We ran r2SCAN meta-GGA on Bi2Rh2TiHf [Pm] and found that its ΔHf is -0.66 eV per atom.
We ran r2SCAN+U on TiO (titanium(II) oxide) [R-3] and found that its ΔHf is -2.59 eV per atom. When TiO (phase not stated) is measured, the formation enthalpy is -542.9 kJ/mol, or -2.813 eV/atom (298 K).
We ran r2SCAN meta-GGA on Na3Mg2NbO6 [C2/m] and found that its ΔHf is -2.62 eV per atom.
We ran r2SCAN+rVV10 on C10H8Br2CdN2 [Pban] and found that its ΔHf is -0.14 eV per atom.
When C13H10BrN3O2 [P-1] is calculated with r2SCAN+rVV10, the ΔHf is -0.11 eV per atom.
When alpha-calcium difluoride is calculated with revTPSS, the ΔHf is -3.91 eV per atom. Measurements on it find a formation enthalpy of -290.2 kcal/mol (291 K, precipitated).
When Nb3C2 [R3m] is calculated with DFT (PBEsol), the ΔHf is -0.54 eV per atom.
We ran r2SCAN meta-GGA on Ta2Pd3 [I4/mmm] and found that its ΔHf is -0.31 eV per atom.
We ran PET-MAD-S 1.6 (machine-learned potential) on ZrAgSe2 [P-3m1] and found that its ΔHf is -1.00 eV per atom.
When Al8Au4LaGe [I4/mmm] is calculated with r2SCAN meta-GGA, the ΔHf is -0.60 eV per atom.
We ran HSE06 hybrid DFT on CdCuAgSiS4 [I-4] and found that its ΔHf is -0.59 eV per atom.
We ran r2SCAN meta-GGA on InAu2Mg3Ca2 [Cm] and found that its ΔHf is -0.58 eV per atom.
We ran r2SCAN meta-GGA on Pu3YCs2O12 [C2/m] and found that its ΔHf is -2.71 eV per atom.
We ran rVV10 on SrSb4O6Br2 [I4/mmm] and found that its ΔHf is -1.60 eV per atom.
We ran r2SCAN meta-GGA on IrZrSr2O6 [I4/m] and found that its ΔHf is -2.72 eV per atom.
When Cd5S3Te2 [Imm2] is calculated with DFT (PBEsol), the ΔHf is -0.51 eV per atom.
We ran HSE06 hybrid DFT on GaY4PS2 [P2/m] and found that its ΔHf is -1.75 eV per atom.
We ran HSE06 hybrid DFT on Au8PdAgSr2 [P-6m2] (remark: doubtful: it includes the strain energy of another functional's geometry) and found that its ΔHf is -0.46 eV per atom.
When Al2B6N5P3 [P3m1] is calculated with HSE06 hybrid DFT, the ΔHf is -0.53 eV per atom.
We ran HSE06 hybrid DFT on ZrMgK2Se3S [P1] and found that its ΔHf is -1.51 eV per atom.
When C6H5O4N3 [P21/c] is calculated with r2SCAN+rVV10, the ΔHf is -0.15 eV per atom.
We ran HSE06 hybrid DFT on SnAu2Zn [Fm-3m] and found that its ΔHf is 0.01 eV per atom.
When MoAg2Cl6 [P-1] is calculated with r2SCAN+U+rVV10, the ΔHf is -0.87 eV per atom.
When Au2AsPSe8 [P1] is calculated with DFT-LDA (remark: doubtful: it includes the strain energy of another functional's geometry), the ΔHf is 0.08 eV per atom.